* Tl2O (R-3m): RPBE (remark: it relaxed far from the starting structure) cell volume (hexagonal axes, 18 atoms) 638.5 Å³
* Ta2Be (I4/mcm): r2SCAN meta-GGA cell volume V (Z = 4) 177.0 Å³
* Cs2Au (I4/mmm): r2SCAN+rVV10 cell volume V (Z = 2) 338.5 Å³
* NiAg2Cu3Sn6 (P3m1): PET-OMat-S (machine-learned potential) cell volume 246.4 Å³, number of atoms in the cell 12
* rocksalt MgO: r2SCAN+D4 unit cell volume 73.17 Å³, number of formula units Z 4
* Mg2Zn2SSe3 (P3m1): r2SCAN+D3(BJ)-ATM volume of the unit cell 186.7 Å³, number of formula units Z 1, volume per atom 23.34 Å³
* PbS (P63/mmc): HSE06 hybrid DFT volume of the unit cell (4 atoms) 107.6 Å³
* CaCuMnGe2 (I-4m2): DFT (PBEsol) volume of the unit cell (Z = 2) 172.0 Å³
* SrCaMgZn (P4mm): r2SCAN meta-GGA cell volume V 120.8 Å³, number of formula units Z 1
* TiAg5 (P-62m): HSE06 hybrid DFT cell volume V (Z = 1) 103.7 Å³
* Pt2Cu2Zn (R-3m): PET-OMat-S (machine-learned potential) unit cell volume (hexagonal axes) 209.6 Å³, number of atoms in the cell 15
* ZrNbN2 (P4/mmm): DFT (PBE) unit cell volume 46.10 Å³, number of formula units Z 1
* ZrZn2Si (P4/mmm): r2SCAN meta-GGA unit-cell volume (4 atoms) 63.06 Å³
* Cu (Fd-3m): MACE-MPA-0 (machine-learned potential) unit cell volume (24 atoms) 306.0 Å³
* La3SbAs2 (P4/nmm): r2SCAN+rVV10 cell volume 375.0 Å³, number of formula units Z 2
* rhombohedral Al4C3 (R-3m): PET-OMAD-S+D3(BJ) (machine-learned potential) unit cell volume (hexagonal axes) 236.2 Å³, number of formula units Z 3